| Compound | Space group | Method | Remark | Result |
|---|---|---|---|---|
| La₄Mn₃TiO₁₂ | P1̄ | r2SCAN+U | - | unit cell volume (Z = 1) 250.6 Å³ |
| Ba₂LuAlSe₅ | P1̄ | r2SCAN+rVV10 | - | unit cell volume (18 atoms) 516.2 Å³ |
| AuInS₂ | R3̄m | r2SCAN | - | volume of the unit cell (hexagonal axes, 12 atoms) 286.2 Å³; volume per atom 23.85 Å³ |
| TaZrC | P31m | r2SCAN+SOC | - | unit-cell volume (9 atoms) 137.3 Å³ |
| Ge₂STe | R3̄m | PBEsol | - | unit cell volume (hexagonal axes) 266.5 Å³; number of atoms in the cell 12 |
| Na₃BiO₄ | P2/c | PBEsol | - | volume of the conventional unit cell 210.3 Å³; number of atoms in the cell 16 |
| Mg2Zr2WO6(BO3)2 | C2 | r2SCAN | - | cell volume V 405.5 Å³; number of atoms in the cell 38 |
| Cs₂Au | I4/mmm | r2SCAN | - | unit cell volume (6 atoms) 358.6 Å³ |
| BiGeSbTe₄ | I4̄m2 | PET-OMAD-S (machine-learned potential) | - | volume of the unit cell 442.5 Å³; number of formula units Z 2 |
| SrRh₂As₂ | I4/mmm | r2SCAN | - | unit-cell volume 199.1 Å³; number of formula units Z 2 |
| hafnium monosilicide | Cmmm | PET-OMat-S (machine-learned potential) | doubtful: it relaxed to a cell whose proportions differ from the given one's by over 8% | unit cell volume 71.13 Å³; number of formula units Z 2; volume per atom 17.78 Å³ |
| Rb₃TlAc₂O₆ | C2/m | r2SCAN | - | unit-cell volume (Z = 2) 476.4 Å³ |
| AcPd₂Al₃ | Cmcm | r2SCAN | - | cell volume 472.1 Å³; number of atoms in the cell 24 |
| Cs3RuCl6 | C2/m | r2SCAN+rVV10 | - | unit cell volume 662.8 Å³; number of formula units Z 2 |
| SrLaZnRuO₆ | Pc | r2SCAN | - | unit cell volume (20 atoms) 247.6 Å³; volume per atom 12.38 Å³ |
| B2 MgAg | - | rVV10 | - | conventional cell volume (2 atoms) 37.20 Å³ |
| Sc₅GeS₄ | I4/m | r2SCAN | - | conventional cell volume (20 atoms) 367.4 Å³ |
| strontium tungstate | P2₁/c | r2SCAN | - | unit cell volume 376.6 Å³; number of formula units Z 4 |
| cadmium fluoride | P3₁21 | PBEsol | - | cell volume V (Z = 3) 117.3 Å³ |
| Zn₂Al₇ | P3̄1m | r2SCAN | - | conventional cell volume 141.3 Å³; number of formula units Z 1 |
| Si₄Ge₃C | P4̄3m | PET-OMAD-S (machine-learned potential) | - | volume of the conventional unit cell (Z = 1) 143.3 Å³ |
| ZrI2 | P63/mmc | rev-vdW-DF2 | - | conventional cell volume (Z = 2) 184.4 Å³ |
| Ni₂Ga₃ | P3̄m1 | PBEsol | - | unit-cell volume (Z = 1) 67.48 Å³; volume per atom 13.50 Å³ |
| BaZn2Al | R-3m | r2SCAN | - | conventional cell volume (hexagonal axes, Z = 3) 301.1 Å³ |